DFT results

[DFT (r2SCAN)] orthorhombic Be2ZnH6 (Ibam, #72): m_e*[100] = 0.32 m₀, electron effective mass m_e* along the c direction = 0.73 m₀, m_e* along b = 1.4 m₀
[rev-vdW-DF2] hexagonal MgTa3B8 (P6/mmm, #191): density of electronic states g(E) within roughly 0.4 eV on either side of the Fermi level = 0.237 states/eV per atom
[DFT (r2SCAN)] cubic CrFeAs (F-43m, #216): stiffness coefficient c11 = 131 GPa, stiffness coefficient c12 = 46.7 GPa, stiffness coefficient c44 = 55.4 GPa
[DFT (PBEsol)] VIn2F4 (I4/mmm): theoretical density = 4.949 g/cm3
[r2SCAN+U+rVV10] triclinic Na2InVBr6 (P1, #1): density of states effective mass for electrons = 3.3 m₀, effective density of states in the conduction band at 300 K = 1.5e+20 cm^-3, energy offset of the next same-spin conduction band = 1.26 eV, m_h* = 2.2 m₀, hole density-of-states effective mass = 2.5 m₀, VB effective density of states at 300 K = 9.9e+19 cm^-3
[DFT (r2SCAN)] tetragonal CdTi2Mo (P4/mmm, #123), constrained to the MgTi2Mo lattice (remark: doubtful): ħω_p,c = 3.833 eV
[r2SCAN+U] orthorhombic NaCoO2 (Pna21, #33): theoretical density = 3.56 g/cm3
[r2SCAN+rVV10] trigonal Mn2PS6 (P-31m, #162): rate of change of the band gap with pressure = 11.0 meV/GPa, calculated V(dE_g/dV) = -0.32 eV, calculated rate of change of the minimum vertical gap with the natural logarithm of volume = -0.36 eV, log-log slope of magnetic moment versus volume = 0.28, bulk modulus of elasticity = 29.2 GPa
[r2SCAN+rVV10] tetragonal UBr4F (I4/m, #87): electric field gradient V_zz at Br = 12.0 ×10²¹ V/m², bromine electric field gradient (EFG) asymmetry parameter = 0.36, magnitude of the Br quadrupole coupling constant = 89.6 MHz, highest NQR transition frequency for Br = 45.8 MHz, electric field gradient V_zz at F = 6.34 ×10²¹ V/m², fluorine electric field gradient (EFG) asymmetry parameter = 0.00
[DFT (r2SCAN)] Mg3Ti2O7 (Cmc21): electron effective mass m_e* along the c direction = 1.3 m₀, m_e* along b = 3.8 m₀, m_e*[100] = 10 m₀
[PBEsol+DMFT] orthorhombic FeZnSnO4 (Imma, #74): largest long-lived d-shell local moment in the paramagnetic state = 3.855 μB, maximum short-time (τ = 0) d-shell moment = 3.875 μB
[r2SCAN+D3(BJ)-ATM] tetragonal FrRbK2OCl2 (I4mm, #107) (remark: doubtful): hole effective mass (harmonic mean over directions) = 1.647 m₀
[hybrid DFT (HSE06)] rock-salt PbTe (Fm-3m), V substituting for Pb, 1 in 16: calculated widest band gap in the vicinity of the Fermi level = 1.364 eV, calculated energy of the lowest unoccupied state relative to the highest occupied state = 1.364 eV, net spin magnetization integrated over the cell = 3 μB, highest spin magnetic moment among all atomic sites = 2.686 μB; vs experimental value: undoped PbTe (NaCl type, Fm-3m): band gap 0.29 eV (at L)
[r2SCAN+U+rVV10] hexagonal Tl3V2Br9 (P63/mmc, #194): net magnetization = 0.00 μ_B/atom
[DFT (r2SCAN)] hexagonal AgGa (P-6m2, #187): Ag 4d projected DOS at the Fermi level (states/eV per Ag atom) = 0.055, Ga 4s projected DOS at the Fermi level (states/eV per Ga atom) = 0.10, Ga 4p projected DOS at the Fermi level (states/eV per Ga atom) = 0.28
[DFT (r2SCAN)] perovskite LaYO3: lowest ω_opt(Γ) (< 0 if imaginary) = 64.21 cm^-1, average ε_∞ = 4.247, orientationally averaged refractive index in the long-wavelength limit = 2.061
[r2SCAN+rVV10] film of CuAu3(111) on SrMg2Sb2(0001): shortest interatomic distance across the interface = 2.64 Å, interface dipole potential = 1.76 eV
[r2SCAN+rVV10] C2/m AlWO4(20-1) on P-4m2 AlInP2(100) [zincblende (110)]: work of separation (WoS) = 0.863 J/m^2, shortest interatomic distance across the interface = 1.67 Å
[DFT (r2SCAN)] tetragonal Ca3SnTe4 (P4/mmm, #123): shear modulus = 26 GPa, elastic modulus = 64 GPa
[DFT (PBEsol)] BeCd3S4 (P-43m): ΔH_f = -0.72 eV/atom
[DFT (r2SCAN)] hexagonal LaSF (P63/mmc, #194): basal-plane hole effective mass = 1.8 m₀, hole eff. mass (c direction) = 1.0 m₀
[r2SCAN+rVV10] Sr5Sb3F (I4/mcm), (001) surface, ending in half a plane of SbF over 2 Sr: surface energy γ = 0.80 J/m^2
[hybrid DFT (HSE06)] trigonal HgO (P3221, #154): clamped-ion dielectric permittivity ε(∞) = 5.13, index of refraction (n) = 2.27, birefringence = 0.234, optical reflectivity at photon energies below E_g = 0.150, high-frequency polarizability α_∞ = 4.44 Å³ per formula unit; vs experimental value: HgO (Pnma): refractive index 2.6 (at 589 nm, higher of two listed values); HgO (montroydite, Pnma): size of the birefringence 0.28 (at 671 nm, greatest minus least index, Li light)
[r2SCAN+U] monoclinic CaV2O4 (P21/m, #11): net magnetization = 0.00 μ_B/atom